{"formula": "TaTi2Cr4Mo", "sg": "Pmmm, orthorhombic", "xc": "MACE-MPA-0 (machine-learned potential)", "volume of the unit cell [Å³]": 113.3, "number of formula units Z": 1, "volume per atom [Å³]": 14.17}